DFT results

Compound  Symmetry  Functional  Remark  Result
CsK2IrO2  Pnnm  HSE06 hybrid DFT  -  calculated band gap E_g 2.58 eV
Cu2HgSiTeS3  Cm, monoclinic  r2SCAN meta-GGA  -  orientationally averaged clamped-ion permittivity 9.55
Cu3FeGaRh3O9  P3m1, trigonal  HSE06 hybrid DFT  -  mean atomic volume 11.4 Å3/atom
face-centered cubic thulium  -  r2SCAN meta-GGA  -  R(450 nm) 53 %; R(550 nm) 51 %; R(633 nm) 51 %; R(650 nm) 51 %
CaAu6Zn  P4/mmm  r2SCAN meta-GGA  -  CIELAB lightness 84; redness (a*) 1; CIELAB yellow-blue coordinate b* 12; CIELAB chroma C* 12
Ti2ON  P4/mmm, tetragonal  r2SCAN meta-GGA  -  second-order elastic constant C11 440 GPa; second-order elastic constant C12 234 GPa; second-order elastic constant C13 95.6 GPa; second-order elastic constant C33 562 GPa; second-order elastic constant C44 105 GPa; second-order elastic constant C66 236 GPa
DyRhBi  P-62m  r2SCAN meta-GGA  -  DOS at E_F with SOC 0.49 per eV per atom
CsTlGeCl5Br  Imm2, orthorhombic  DFT-LDA  -  E_f -1.34 eV atom⁻¹
amorphous Ge0.28Sb0.4Te0.32  -  r2SCAN with HSE06's shift  a learned potential made the glass  index of refraction at 1550 nm 5.635
rutile-type vanadium(II) fluoride  -  HSE06 hybrid DFT  -  calculated band gap E_g 3.61 eV
Cs3FeCl5  I4/mcm, tetragonal  r2SCAN+U+rVV10  -  Fe magnetic moment 3.48 μB
NbNi2Pt2  C2/c, monoclinic  r2SCAN meta-GGA  -  interband contribution to ε_2 at 3 eV 24; interband contribution to ε_2 at 5 eV 9.2
AgScW2O8  P1, triclinic  r2SCAN meta-GGA  -  electron band mass 2.90 m0
Am3SbO3  C2/m, monoclinic  r2SCAN meta-GGA  -  average QTAIM atomic volume of Am 20.5 Å^3; average QTAIM atomic volume of Sb 37.8 Å^3; average QTAIM atomic volume of O 14.1 Å^3
Ag2SbS3  Immm, orthorhombic  r2SCAN meta-GGA  -  Fermi-level DOS projected onto Ag 4d orbitals (per eV per Ag atom) 0.25; Fermi-level DOS projected onto Sb 5s orbitals (per eV per Sb atom) 0.12; Fermi-level DOS projected onto Sb 5p orbitals (per eV per Sb atom) 0.14; Fermi-level DOS projected onto S 3p orbitals (per eV per S atom) 0.47
Sc8PtZn2  C2/m, monoclinic  r2SCAN meta-GGA  -  modulus of rigidity 25.8 GPa; Young's modulus 69.2 GPa; transverse contraction ratio 0.34; D_calc 4.89 g cm⁻³; hydrostatic bulk modulus 72.5 GPa; universal elastic anisotropy index 3.0